{"compound": "Sc6ZnTe2", "space_group": "P-62m", "system": "(21-30) surface", "method": "LDA", "surface energy per unit area [J m⁻²]": 1.24}
{"compound": "rock-salt PbSe", "space_group": "Fm-3m", "system": "structure relaxed with r2SCAN+rVV10", "method": "G0W0 from r²SCAN, plus r²SCAN's shift by spin-orbit coupling", "calculated Eg (direct) [eV]": 0.32, "expt.": "smallest direct gap = 0.29 eV (rocksalt, 300 K)"}
{"compound": "Mg2GeSiN4", "space_group": "Pmn21", "system": "Si on Ge's site, in the growth that favours it most", "method": "r²SCAN with HSE06 band edges", "formation energy (EF = Eg/2) [eV]": 0.15}
{"compound": "C₂₄H₁₂Cl₄N₄O₂S₈", "space_group": "P-1", "method": "r²SCAN+rVV10", "N 2p orbital occupancy per atom": 3.5, "normalized first moment of the occupied N 2p projected density of states about EF [eV]": -5.90, "S 3p orbital occupancy per atom": 3.7, "normalized first moment of the occupied S 3p projected density of states about EF [eV]": -5.31, "Cl 3p orbital occupancy per atom": 5.0, "normalized first moment of the occupied Cl 3p projected density of states about EF [eV]": -4.99}
{"compound": "IrRbNaKH₆", "space_group": "F-43m", "method": "r²SCAN+SOC", "volume per atom [Å^3/atom]": 14.5}
{"compound": "Pb₂VO₈Se₂Cl", "space_group": "P2₁", "method": "G0W0 from r²SCAN (with r²SCAN's spin-orbit coupling added)", "calculated smallest direct gap from G0W0 with spin-orbit coupling [eV]": 3.33, "calculated offset of the smallest direct gap above the band gap in G0W0 with SOC [eV]": 0.06}
{"compound": "TcCs₃H₈", "space_group": "I-42m", "method": "HSE06", "calculated band gap [eV]": 3.17}
{"compound": "Ag₅Ni₂Y₄", "space_group": "P2/m", "method": "r2SCAN", "width of the photon-energy range with hyperbolic dispersion [eV]": 0.00, "mean imaginary part of the interband dielectric function from 800 to 2500 nm": 35}
{"compound": "Ga₂V₄GeC", "space_group": "P-3m1", "method": "PBEsol", "electronic density of states near the Fermi level (within about 0.2 eV) [states/eV per atom]": 0.814}
{"compound": "ZnIr₂Ta", "space_group": "I4/mmm", "method": "r2SCAN", "wavelength of the dip in reflectivity [nm]": 500, "reflectance at the local minimum of the reflection spectrum [%]": 49}
{"compound": "Ga₂InPt", "space_group": "Cmcm", "method": "r2SCAN", "magnitude of the Ga quadrupole coupling constant [MHz]": 6.27, "highest pure quadrupole resonance frequency of gallium [MHz]": 3.15}
{"compound": "copper(001)/aluminum nitride (11−20) (wurtzite structure) interface", "method": "r²SCAN+rVV10 with HSE06 band edges", "barrier height ΦBn [eV]": 2.89}